Computed values

Within r2SCAN meta-GGA, tetragonal Na4HgTl3 [P-4m2, tetragonal] is found to have a distance to the convex hull of 0.0 meV atom⁻¹, a cohesive energy of 1.58 eV/atom, a N(E_F) of 0.23 per eV per atom, a Sommerfeld constant without mass enhancement of 4.24 mJ/(mol K²), a ρ_calc of 7.38 g/cc and a heat of formation with spin-orbit effects included of -0.235 eV/atom.